1. CdAg2SiSe2S2(100) (#5): RPBE RPBE adsorption energy of H 1.47 eV
2. Zn3Pt10Ni2Ti(101) (#123): RPBE RPBE adsorption energy of H -0.51 eV, ΔE_OH* (RPBE) -0.72 eV, RPBE ΔΔE_ads (H − OH) 0.21 eV